perovskite dysprosium orthogallate
functional: PBEsol, with HSE06's band energies
acoustic phonons' share of the electrons' resistance, to the nearest 5%: 0.00 %
momentum relaxation time of electrons: 29 fs
electron mobility from full matrix elements, along the best axis: 130 cm²/(V s)
size of the Seebeck coefficient with 10¹⁸ electrons per cm³, by that model: 330 μV/K
electrons' density-of-states mass on HSE06's bands: 0.42 mₑ
weighted electron mobility, the mobility times the density-of-states mass to the power 3/2: 32 cm²/(V s)

TaFeP in Pnma, orthorhombic
functional: r2SCAN with spin–orbit coupling
remark: The undoped crystal's own electrons and holes change the coefficient by 10 μV/K or more up to 10²¹ per cm³ at 300 K, up to 10²¹ at 600 K and up to 10²¹ at 900 K, and the second set's often at heavier doping and lower temperature too. Those values, of which some even have their sign reversed, hang on the overlap, and on giving electrons and holes the same relaxation time. r2SCAN can close a real gap. HSE06 gives these bands no gap
undoped conductivity over relaxation time (300 K): 65 ×10¹⁸ per Ω m s
undoped conductivity over relaxation time (600 K): 65 ×10¹⁸ per Ω m s
undoped conductivity over relaxation time (900 K): 66 ×10¹⁸ per Ω m s

Pt2InGa in P4/mmm, tetragonal
functional: HSE06
lowest optical phonon at the zone centre (negative if imaginary): 37.17 cm⁻¹

interface of GaSb0.5As0.5 with Al0.4375Ga0.5625As0.25Sb0.75 on a (001) InAs substrate
functional: HSE06 with spin–orbit coupling
electron barrier from the first layer into the second: 0.602 eV
hole barrier from the first layer into the second: 0.141 eV
theoretical first layer's gap: 0.299 eV
theoretical second layer's gap: 1.04 eV

C18H10F2N2O4 in P-1, triclinic, at 2 GPa
functional: rVV10
density of states within about 0.4 eV of the Fermi level: 0.082 states/eV per atom

FeCl2 (iron dichloride) in C2/m, monoclinic
functional: r2SCAN+U+rVV10
field gradient Vzz (Fe): 20.3 ×10²¹ V/m²
field gradient's asymmetry (Fe): 0.10
field gradient Vzz (Cl): -2.56 ×10²¹ V/m²
field gradient's asymmetry (Cl): 0.21
quadrupole coupling size (Cl): 5.06 MHz
highest NQR line (Cl): 2.55 MHz

Sr3Si2B6O16 in P-1, triclinic
functional: r2SCAN
energy above hull: 0.0 meV/atom
cohesive energy: 6.57 eV/atom
density: 3.72 g/cm³

BaCu4TiO(PO4)4 in P4/nmm, tetragonal
functional: r2SCAN+U
field gradient Vzz (Ba): -6.97 ×10²¹ V/m²
field gradient's asymmetry (Ba): 0.00
quadrupole coupling size (Ba): 39.8 MHz
highest NQR line (Ba): 19.9 MHz
field gradient Vzz (Cu): -13.1 ×10²¹ V/m²
field gradient's asymmetry (Cu): 0.02

ortho-II YBCO6.5, (011) surface plane, terminated by O (out of CuO3), with Cu beneath
functional: r2SCAN
work function: 5.02 eV

ZrNiGa2 in I4mm, tetragonal
functional: r2SCAN
electrons per atom (filled shells, Zr 4d): 3.1
band centre from the Fermi level (filled shells, Zr 4d): -2.72 eV
electrons per atom (filled shells, Ni 3d): 8.8
band centre from the Fermi level (filled shells, Ni 3d): -2.50 eV
electrons per atom (filled shells, Ga 4s): 1.1
band centre from the Fermi level (filled shells, Ga 4s): -7.32 eV

AsSe2 in C2, monoclinic, Br replacing Se, 4c site (0.17, 0.79, 0.85)
functional: r2SCAN+rVV10 with HSE06 band edges
transition level above valence band (+1/0): 0.99 eV
transition level below conduction band (+1/0): 0.78 eV
transition level above valence band (0/-1): 1.35 eV
transition level below conduction band (0/-1): 0.42 eV

SrMgAsF in P4/nmm, tetragonal, absolute temperature 300 K
functional: r2SCAN
frequency below which heat is carried in 100 nm grains (50%): 90 cm-1
frequency below which heat is carried in 100 nm grains (90%): 258 cm-1